Calculated properties

Ra$_3$MnThS$_6$ (R-3c)
functional: r2SCAN+rVV10
unit cell volume (hexagonal axes, 66 atoms): 1850 Å³

PdCuSb$_2$ (P-3m1)
functional: PET-OMAD-S (machine-learned potential)
unit cell volume (Z = 1): 78.15 Å³

Ag4TiGeSe2Te4 (Cm)
functional: DFT (r2SCAN)
unit cell volume: 701.9 Å³
number of atoms in the cell: 24

alpha-cristobalite GaPO$_4$
functional: DFT (LDA)
unit cell volume (24 atoms): 317.9 Å³

La2PdNiCu (P21/m)
functional: PET-OMat-S (machine-learned potential)
unit cell volume: 218.5 Å³
number of atoms in the cell: 10
volume per atom: 21.85 Å³

Ta$_3$BC$_2$ (Cmcm)
functional: DFT (r2SCAN)
unit cell volume (24 atoms): 269.3 Å³

Ta$_2$Ge$_3$ (C2/m)
functional: DFT (r2SCAN)
unit cell volume (Z = 2): 164.8 Å³

Rb$_2$Li$_3$GaO$_4$ (Ibam)
functional: DFT (r2SCAN)
unit cell volume (40 atoms): 540.8 Å³

TaNb$_6$Co$_6$C$_8$ (P6/m)
functional: DFT (PBE)
unit cell volume: 237.9 Å³
number of atoms in the cell: 21

Nb$_5$RuGe$_2$ (P-4m2)
functional: hybrid DFT (HSE06)
unit cell volume (Z = 1): 128.7 Å³
volume per atom: 16.09 Å³

Ge2Se3 (C2/m)
functional: rev-vdW-DF2
unit cell volume: 222.5 Å³
number of formula units Z: 2

Cd$_2$Al$_2$O$_4$Se (P-3m1)
functional: rev-vdW-DF2
unit cell volume (9 atoms): 123.7 Å³
volume per atom: 13.75 Å³